* Pd₆ZrDy in #225: r2SCAN meta-GGA cell volume V (32 atoms) 526.4 Å³
* HfNbC2 in P4/mmm: r2SCAN meta-GGA cell volume V 47.27 Å³, number of atoms in the cell 4
* Al₂SiS in #122: HSE06 hybrid DFT cell volume V 346.2 Å³, number of atoms in the cell 16
* SnV₆Ta₄Si in #164: DFT (PBEsol) cell volume V (12 atoms) 179.8 Å³
* AlFe₂W in #139: EAM (force field) (remark: doubtful) cell volume V (8 atoms) 108.5 Å³
* Cu₅GeP in #123: r2SCAN meta-GGA cell volume V (7 atoms) 89.95 Å³
* RuCuIr2 in Fm-3m: MS-B86bl cell volume V 219.2 Å³, number of formula units Z 4, volume per atom 13.70 Å³
* KLiHgTe2 in I-4m2: N12-SX cell volume V (Z = 2) 310.4 Å³